r2SCAN predicts that Ag₂Cr₂MgO₈ in Amm2 has a vibrational entropy (50 K) of 47 J/(mol K), a vibrational entropy (100 K) of 117 J/(mol K), a vibrational entropy (200 K) of 234 J/(mol K), a vibrational entropy (298 K) of 324 J/(mol K), a vibrational entropy (600 K) of 515 J/(mol K) and a vibrational entropy (1000 K) of 671 J/(mol K).
r2SCAN+rVV10 gives glassy 71HfO₂–21.9Lu₂O₃–7.1Al₂O₃ (mol%) (remark: a learned potential made the glass) a vibrational entropy at 300 K of 2.53 k_B per atom and a zero-point energy of 66.5 meV/atom.
PBEsol+DMFT predicts that RhNi3 in I4/mmm has an electronic heat capacity coefficient γ of 42.40 mJ/(mol K²).
r2SCAN+U predicts that Ba4Mn3ZrO12 in R-3m has an isochoric heat capacity (50 K) of 74 J/(mol K), an isochoric heat capacity (100 K) of 174 J/(mol K), an isochoric heat capacity (200 K) of 320 J/(mol K), an isochoric heat capacity (298 K) of 394 J/(mol K), an isochoric heat capacity (600 K) of 468 J/(mol K) and an isochoric heat capacity (1000 K) of 486 J/(mol K).